MnRhPtCu (F-43m) was studied in r2SCAN + spin-orbit coupling, where its Cu orbital moment for magnetization along [110] equals 0.004 Bohr magnetons.

Y2VPt9 (P4/mmm, tetragonal) was studied in r2SCAN + spin-orbit coupling, where its V orbital magnetic moment (spin quantization axis along c) equals 0.077 Bohr magnetons and its V orbital magnetic moment (spin quantization axis along a) equals 0.040 Bohr magnetons.

Fe2Co3Ni (Cmmm) was studied in r2SCAN + spin-orbit coupling, where its Ni orbital magnetic moment (spin quantization axis along c) equals 0.067 Bohr magnetons.

MnRu5 (P-62m, hexagonal) was studied in r2SCAN + spin-orbit coupling, where its Mn orbital magnetic moment (spin quantization axis along a) equals 0.031 Bohr magnetons.